Simulation summary

We ran r2SCAN meta-GGA on a neutral indium-site vacancy in 3R-copper indium oxide (In-rich) and found that its unrelaxed defect formation energy is 7.53 eV. When an indium-for-lead substitution (next to 6 Te) in Pb₃Sn₃SeTe₅ (space group P2/m, No. 10) (1 in 6) is calculated with LAK (remark: doubtful: it includes the strain energy of another functional's geometry), the substitutional energy is 0.49 eV. We ran HSE06 hybrid DFT on CuGa3Bi2Te2 (space group P-4m2) and found that its calculated energy gap is 0.00 eV. We ran DFT (PBEsol) on Al₄As₃Sb (space group R3m, No. 160) (+2% uniaxial strain along [0001], other dimensions held) and found that its hole eff. mass (directional harmonic avg.) is 0.238 m_e, its strain energy per atom is 3.807 meV atom⁻¹ and its stress along the uniaxial loading direction (positive for tension) is 2.522 GPa. We ran r2SCAN with HSE06 band edges on Zn vacancy in stannite Cu2ZnGeS4 (space group I-42m) (in the growth that favours it most) (remark: further charges may be stable) and found that its E_f(q = -1, EF = E_VBM) is 2.19 eV and its E_f(q = -2, EF = E_VBM) is 2.46 eV. We ran HSE06 hybrid DFT on a hydrogen interstitial in Ba₃Sn₂P₄ (space group P2₁/c, No. 14) and found that its charge-state transition level (+/-) referenced to the VBM is 1.16 eV and its charge-state transition level (+/-) under the CBM is 0.19 eV. We ran r2SCAN+U on Rb₂TlMn₂F₇ (space group I4/mmm, No. 139) and found that its E_form is -2.83 eV atom⁻¹. When Ca₂MgAg₃ (space group P3̄m1, No. 164) is calculated with r2SCAN meta-GGA, the minimum Mg–Ag interatomic distance is 2.92 Å and the minimum Ca–Ag interatomic distance is 3.00 Å.